First-principles data

Rb$_3$K$_2$TlBr$_6$ in C2/m, No. 12 | r2SCAN+rVV10 | distance to the convex hull 10 meV atom⁻¹ | cohesive energy E$_c$ 3.10 eV per atom | D$_{calc}$ 3.74 g cm⁻³ | SOC-corrected formation energy -1.785 eV per atom
BaSrMg4As4 in C2/m | vdW-DF3-opt1 | orientationally averaged effective hole mass (harmonic average) 0.276 mₑ